First-principles data

## BaBi(SeO3)2Cl [Cmc21]
r2SCAN results
theoretical direct band gap: 4.31 eV
theoretical band gap including spin-orbit coupling: 3.42 eV

## Br6NpSe4 [P-1, No. 2]
r2SCAN+rVV10 results
theoretical direct band gap: 0.84 eV
theoretical band gap including spin-orbit coupling: 0.53 eV

## NiO12Re2Sr4 [R-3m, No. 166]
r2SCAN+U results
theoretical direct band gap: 2.28 eV
theoretical band gap including spin-orbit coupling: 2.13 eV

## Ba3NiO4 [R-3c, No. 167]
HSE06 results
theoretical direct band gap: 3.62 eV

## CoO16P4Sn3 [Pm, No. 6]
HSE06 results
theoretical direct band gap: 2.25 eV
theoretical band gap including spin-orbit coupling: 2.09 eV

## double perovskite La2NiO6Ru
HSE06 results
theoretical direct band gap: 1.82 eV

## O5PSb [C2/c, No. 15]
HSE06 results
theoretical direct band gap: 4.84 eV
theoretical band gap including spin-orbit coupling: 4.84 eV
theoretical lowest direct energy gap with spin–orbit effects: 4.84 eV

## Cs6MoP4 [P6_3mc, No. 186]
HSE06 results
theoretical direct band gap: 1.20 eV
theoretical band gap including spin-orbit coupling: 1.01 eV